Simulation summary

[DFT-r2SCAN] MnAu7 (I4/mmm): elastic stiffness constant C11 = 171 GPa, elastic stiffness constant C12 = 133 GPa, elastic stiffness constant C13 = 136 GPa, elastic stiffness constant C33 = 170 GPa, elastic stiffness constant C44 = 39.3 GPa, elastic stiffness constant C66 = 29.2 GPa
[DFT-r2SCAN] α-Cu2V2O7: elastic stiffness constant C11 = 68.5 GPa, elastic stiffness constant C12 = 65.4 GPa, elastic stiffness constant C13 = 79.6 GPa, elastic stiffness constant C22 = 111 GPa, elastic stiffness constant C23 = 82.0 GPa, elastic stiffness constant C33 = 223 GPa
[DFT-r2SCAN] triclinic SrWO2N (P1): elastic stiffness constant C45 = 2.0 GPa, elastic stiffness constant C46 = 1.1 GPa, elastic stiffness constant C56 = 11.9 GPa
[r2SCAN+rVV10] monoclinic K2ReI6 (P21/c): elastic stiffness constant C46 = 1.8 GPa
[r2SCAN+U] orthorhombic KNiPO4 (Pna21): elastic stiffness constant C11 = 90.3 GPa, elastic stiffness constant C12 = 44.8 GPa, elastic stiffness constant C13 = 35.2 GPa, elastic stiffness constant C22 = 87.8 GPa, elastic stiffness constant C23 = 46.2 GPa, elastic stiffness constant C33 = 99.8 GPa
[DFT-r2SCAN] orthorhombic ErCoGe (Pnma): elastic stiffness constant C44 = 88.8 GPa, elastic stiffness constant C55 = 74.7 GPa, elastic stiffness constant C66 = 74.6 GPa
[r2SCAN+U] tetragonal Mn2ZrF8 (I-4): elastic stiffness constant C11 = 117 GPa, elastic stiffness constant C12 = 70.0 GPa, elastic stiffness constant C13 = 68.3 GPa, elastic stiffness constant C33 = 166 GPa, elastic stiffness constant C44 = 36.2 GPa, elastic stiffness constant C66 = 55.0 GPa
[DFT-r2SCAN] monoclinic SnIrTe (P21): elastic stiffness constant C46 = -22.1 GPa
[DFT-r2SCAN] orthorhombic TaNbCo (Fmmm): elastic stiffness constant C44 = 78.6 GPa, elastic stiffness constant C55 = 79.8 GPa, elastic stiffness constant C66 = 74.1 GPa
[r2SCAN+rVV10] monoclinic Cs2CaCe2Se6 (C2/m): elastic stiffness constant C44 = 11.7 GPa, elastic stiffness constant C55 = 14.0 GPa, elastic stiffness constant C66 = 17.9 GPa, elastic stiffness constant C15 = -5.7 GPa, elastic stiffness constant C25 = 4.9 GPa, elastic stiffness constant C35 = 0.5 GPa
[DFT-r2SCAN] TmCoSi2 (Cmcm): elastic stiffness constant C11 = 202 GPa, elastic stiffness constant C12 = 93.7 GPa, elastic stiffness constant C13 = 74.0 GPa, elastic stiffness constant C22 = 230 GPa, elastic stiffness constant C23 = 127 GPa, elastic stiffness constant C33 = 238 GPa
[r2SCAN+U] double perovskite Ca2CoWO6: elastic stiffness constant C46 = 0.6 GPa
[DFT-r2SCAN] Dy6Co2Ga (Immm): elastic stiffness constant C11 = 104 GPa, elastic stiffness constant C12 = 34.7 GPa, elastic stiffness constant C13 = 39.3 GPa, elastic stiffness constant C22 = 95.1 GPa, elastic stiffness constant C23 = 33.1 GPa, elastic stiffness constant C33 = 97.6 GPa
[DFT-r2SCAN] orthorhombic Nb3CAs (Cmcm): elastic stiffness constant C11 = 333 GPa, elastic stiffness constant C12 = 149 GPa, elastic stiffness constant C13 = 148 GPa, elastic stiffness constant C22 = 233 GPa, elastic stiffness constant C23 = 173 GPa, elastic stiffness constant C33 = 411 GPa
[DFT-r2SCAN] orthorhombic FeGeAsO (Pmc21) (remark: elastically unstable): elastic stiffness constant C11 = 149 GPa, elastic stiffness constant C12 = 61.2 GPa, elastic stiffness constant C13 = 19.2 GPa, elastic stiffness constant C22 = 95.7 GPa, elastic stiffness constant C23 = 36.4 GPa, elastic stiffness constant C33 = 43.4 GPa
[DFT-r2SCAN] TlI-type AgCl (remark: elastically unstable): elastic stiffness constant C44 = 16.4 GPa, elastic stiffness constant C55 = 7.8 GPa, elastic stiffness constant C66 = -28.1 GPa